Computed values

orthorhombic Ba2SiO4 [Pnma] was studied in DFT-r2SCAN, where its unit cell volume equals 451.6 Å³ and its number of formula units Z equals 4.

Within BEEF-vdW, SrAuIn2Ge (strontium gold indium germanide) [I4mm, no. 107] is found to have a cell volume of 263.6 Å³ and a number of formula units Z of 2.

Hf3Nb5N8 [Pmm2] was studied in DFT-PBEsol, where its cell volume equals 172.6 Å³ and its number of atoms in the cell equals 16.

Within rVV10, Bi4Se3STe2 [Pm] is found to have a unit cell volume (10 atoms) of 314.1 Å³.

Within DFT-r2SCAN, Sn2ZrGeSi4O16 [Fmmm, no. 69] is found to have a volume of the conventional unit cell of 942.2 Å³ and a number of atoms in the cell of 96.

BaSi2-type barium digermanide was studied in r²SCAN+rVV10, where its unit cell volume equals 718.6 Å³, its number of formula units Z equals 8 and its volume per atom equals 29.94 Å³.

Within PET-OMat-S (machine-learned potential), VMn3Ga2C2 (vanadium manganese gallium carbide) [P3m1, no. 156] is found to have a conventional cell volume of 90.87 Å³ and a number of atoms in the cell of 8.

Within DFT-HSE06, intermetallic Pt8Cu [I4/mmm, no. 139] is found to have a unit cell volume (Z = 2) of 266.3 Å³.

Within r²SCAN+D3(BJ), BeCdSn2P4 (beryllium cadmium tin phosphide) [I-4, no. 82] is found to have a conventional cell volume of 355.1 Å³ and a number of formula units Z of 2.

chromium tantalate (CrTaO4) [I4_1md, no. 109] was studied in DFT-PBE, where its conventional cell volume (Z = 4) equals 265.9 Å³ and its volume per atom equals 11.08 Å³.

intermetallic LiIn2Sn [Fm-3m, no. 225] was studied in DFT-r2SCAN, where its unit cell volume equals 397.6 Å³ and its number of formula units Z equals 4.

Within MACE-MPA-0 (machine-learned potential), Sr2TaSnO6 (strontium tantalum tin oxide) [P4/mmm, no. 123] is found to have a cell volume (10 atoms) of 140.5 Å³ and a volume per atom of 14.05 Å³.

intermetallic AuCuZn2 [Pmmn, no. 59] was studied in DFT-r2SCAN, where its unit cell volume (Z = 2) equals 112.7 Å³.

BaPdO3 (barium palladium oxide) [Pm-3m, no. 221] was studied in DFT-PBEsol, where its volume of the unit cell equals 65.39 Å³, its number of formula units Z equals 1 and its volume per atom equals 13.08 Å³.

CaYSc4O8 (calcium yttrium scandium oxide) [P2_1/m, no. 11] was studied in DFT-r2SCAN, where its volume of the conventional unit cell equals 327.9 Å³ and its number of atoms in the cell equals 28.

Within DFT-PBEsol, intermetallic Ca2Ni2Ga3 [C2/m, no. 12] is found to have a unit cell volume (14 atoms) of 251.3 Å³.

Within MACE-MPA-0 (machine-learned potential), intermetallic La6Cu3Ni [Amm2, no. 38] is found to have a volume of the unit cell of 529.3 Å³, a number of formula units Z of 2 and a volume per atom of 26.47 Å³.

Within RPBE, intermetallic MnFePdPt [Pmm2, no. 25] (remark: not the ground state) is found to have a unit cell volume (Z = 1) of 59.75 Å³.

Within DFT-r2SCAN, Li10B14O25Cl2 [F23] is found to have a volume of the conventional unit cell (Z = 4) of 1769 Å³ and a volume per atom of 8.670 Å³.

Within DFT (LDA), NbSiO4 [I-4m2] is found to have a unit-cell volume of 128.4 Å³ and a number of formula units Z of 2.

Within Stillinger-Weber (force field), Zn8SeTe7 [P3m1] is found to have a volume of the conventional unit cell of 442.0 Å³, a number of formula units Z of 1 and a volume per atom of 27.63 Å³.

zirconium monogermanide (ZrGe) [F-43m, no. 216] was studied in DFT-r2SCAN, where its volume of the conventional unit cell equals 229.5 Å³ and its number of formula units Z equals 4.

Within DFT-PBEsol, wurtzite aluminum antimonide is found to have a volume of the conventional unit cell (4 atoms) of 116.7 Å³.

CsRb4I4Cl [Immm, no. 71] was studied in DFT-r2SCAN, where its unit-cell volume equals 980.6 Å³ and its number of formula units Z equals 2.

Within DFT (LDA), TiS2 [P63mc] is found to have a unit-cell volume (Z = 2) of 106.7 Å³.

Within GFN1-xTB (tight binding), Ag4BrCl3 [Pm-3m, no. 221] is found to have a volume of the unit cell of 181.0 Å³ and a number of formula units Z of 1.

Within DFT-HSE06, Li3BN2 [P42/mnm] is found to have a unit cell volume (12 atoms) of 110.5 Å³.

Zr2AgH3 (zirconium silver hydride) [P4/nmm, no. 129] was studied in DFT-r2SCAN, where its unit cell volume (12 atoms) equals 139.3 Å³.

cadmium telluromolybdate (CdMoTeO6) [P-42_1m, no. 113] was studied in vdW-DF2, where its cell volume equals 277.7 Å³, its number of atoms in the cell equals 18 and its volume per atom equals 15.43 Å³.

ferruccite (NaBF4) [Cmcm] was studied in MACE-MPA-0 (machine-learned potential), where its volume of the conventional unit cell (Z = 4) equals 306.2 Å³.

AlTaSe4 (aluminum tantalum selenide) [P2/m, no. 10] was studied in PBE+D3(BJ), where its cell volume V (6 atoms) equals 131.7 Å³.

Rb2CdGeSe4 [I-4] was studied in PET-OMAD-S (machine-learned potential), where its unit-cell volume (16 atoms) equals 503.6 Å³ and its volume per atom equals 31.48 Å³.